First-principles data

Task: estimate the GGA-PBE result for Hf3TiSe8 [Pmm2].
Answer: unit cell volume (12 atoms) 358.5 Å³

Task: estimate the PBE+U result for NaNiSi2O6 [C222].
Answer: unit cell volume 290.6 Å³, number of formula units Z 2 and volume per atom 14.53 Å³

Task: estimate the GGA-PBEsol result for Mn3Zn2Ga2 [C2/m].
Answer: unit cell volume (14 atoms) 183.9 Å³ and volume per atom 13.13 Å³

Q: What does r²SCAN+D3(BJ) give for C14H12N2S4 [P-1]?
A: The cell volume V (Z = 1) is 349.0 Å³ and the volume per atom is 10.91 Å³.

Q: What does r²SCAN give for Ti3TaFe2 [P4/mmm]?
A: The cell volume is 87.18 Å³ and the number of atoms in the cell is 6.

Task: estimate the r²SCAN result for Lu3Y7In6 [P-62m].
Answer: cell volume 460.6 Å³, number of atoms in the cell 16 and volume per atom 28.79 Å³

Task: estimate the HSEsol result for Mg2Ru3O8 [C2/m] (remark: doubtful).
Answer: cell volume V (26 atoms) 275.1 Å³

Q: What does MACE-MPA-0 (machine-learned potential) give for CoNi3Al4 [Pmmm]?
A: The unit-cell volume (8 atoms) is 95.29 Å³.